Computed values

Q: What does r2SCAN give for Ca2NiCoN2 in Pmmm?
A: The electron band mass is 0.32 m_0.

Task: estimate the r2SCAN + spin-orbit coupling result for hole carriers in Pt2CdZn in P4/mmm, tetragonal (remark: The undoped crystal's own electrons and holes change the coefficient by 10 μV/K or more up to 10²¹ per cm³ at 300 K, up to 10²¹ at 600 K and up to 10²¹ at 900 K, and the second set's often at heavier doping and lower temperature too. Those values hang on the overlap, and on giving electrons and holes the same relaxation time).
Answer: highest power factor normalised by the relaxation time at 300 K 0.026 ×10¹⁰ W/(m K² s), highest power factor normalised by the relaxation time at 600 K 0.032 ×10¹⁰ W/(m K² s) and highest power factor normalised by the relaxation time at 900 K 0.010 ×10¹⁰ W/(m K² s)